According to DFT-r2SCAN, AgPtAuO<sub>2</sub> (P3m1) has a net moment of 0.00 μB/formula unit.
At the DFT-r2SCAN level, AgTi<sub>12</sub>B<sub>6</sub>O<sub>6</sub>N<sub>6</sub> (P-62m) shows a net moment of 0.00 μB/formula unit.
At the PBE0 level, Lu<sub>3</sub>BO<sub>6</sub> (Cmc2<sub>1</sub>) shows a net moment of 0.00 μB/formula unit.
According to DFT-r2SCAN, LaAg<sub>4</sub>Zn<sub>4</sub>In<sub>4</sub> (I4/mcm) has a net moment of 0.00 μB/formula unit.
According to DFT-r2SCAN, PdAg<sub>3</sub> (I4/mmm) has a net moment of 0.00 μB/formula unit.
According to DFT-r2SCAN, YAgS<sub>2</sub> (P2<sub>1</sub>2<sub>1</sub>2<sub>1</sub>) has a net moment of 0.00 μB/formula unit.
At the r²SCAN+rVV10 level, PbGe<sub>4</sub>SiTe<sub>6</sub> (P3m1) shows a net moment of 0.00 μB/formula unit.
At the LDA+SOC level, Ca<sub>3</sub>Fe<sub>2</sub>O<sub>5</sub> (Immm) (remark: another spin order may be lower) shows a net moment of 5.50 μB/formula unit.
According to r²SCANh, Zn2I5Cl (C2/c) has a net moment of 0.00 μB/formula unit.
According to DFT-r2SCAN, ZrSnGe (P4/nmm) has a net moment of 0.00 μB/formula unit.
At the r²SCAN+U level, Ac2FeSnO6 (P21/c) shows a net moment of 0.00 μB/formula unit.
At the DFT-HSE06 level, Mg<sub>2</sub>Co<sub>2</sub>Ge (P4/mbm) (remark: doubtful; other calculations of this phase find no net moment) shows a net moment of 3.23 μB/formula unit.
At the DFT-r2SCAN level, Bi<sub>2</sub>IrO<sub>6</sub> (R3) shows a net moment of 0.00 μB/formula unit.
According to DFT-r2SCAN, Na<sub>4</sub>Ti<sub>3</sub>Cr<sub>2</sub>O<sub>12</sub> (P1) (remark: another spin order may be lower) has a net moment of 4.0 μB/formula unit.
At the DFT-PBE level, Ti3WO8 (P1) (remark: another spin order may be lower) shows a net moment of 1.79 μB/formula unit.
According to WC, CaIrO3-type sodium nickel fluoride (remark: other calculations of this phase find no net moment) has a net moment of 2.0 μB/formula unit.